DFT results

Formula, Symmetry, Functional, Result
Al2CuRu, No. 123, r²SCAN, states at the Fermi level per eV per atom of its element (Ru 4d) 0.63; states at the Fermi level per eV per atom of its element (Cu 3d) 0.11; states at the Fermi level per eV per atom of its element (Al 3p) 0.22
Ca12P5N2, No. 12, r²SCAN+rVV10, states at the Fermi level per eV per atom of its element (Ca 3d) 0.26; states at the Fermi level per eV per atom of its element (P 3p) 0.094; states at the Fermi level per eV per atom of its element (N 2p) 0.047
Ti4NiSi4, Pnma, r²SCAN, states at the Fermi level per eV per atom of its element (Ti 3d) 0.96; states at the Fermi level per eV per atom of its element (Ni 3d) 0.40; states at the Fermi level per eV per atom of its element (Si 3p) 0.11
Co2Ti2Sc, No. 139, r²SCAN, states at the Fermi level per eV per atom of its element (Sc 3d) 0.60; states at the Fermi level per eV per atom of its element (Ti 3d) 0.58; states at the Fermi level per eV per atom of its element (Co 3d) 0.28
CuPd2Sr3, No. 62, r²SCAN, states at the Fermi level per eV per atom of its element (Sr 4d) 0.54; states at the Fermi level per eV per atom of its element (Pd 4d) 0.12; states at the Fermi level per eV per atom of its element (Cu 3d) 0.089
Pd2Rh5Fe, No. 139, r²SCAN, states at the Fermi level per eV per atom of its element (Fe 3d) 0.33; states at the Fermi level per eV per atom of its element (Rh 4d) 1.11; states at the Fermi level per eV per atom of its element (Pd 4d) 0.79
TiNbTe4, C2/m, r²SCAN+rVV10, states at the Fermi level per eV per atom of its element (Ti 3d) 1.11; states at the Fermi level per eV per atom of its element (Nb 4d) 1.36; states at the Fermi level per eV per atom of its element (Te 5s) 0.010; states at the Fermi level per eV per atom of its element (Te 5p) 0.21
MgTi5Rh6, Immm, r²SCAN, states at the Fermi level per eV per atom of its element (Ti 3d) 1.26; states at the Fermi level per eV per atom of its element (Rh 4d) 0.71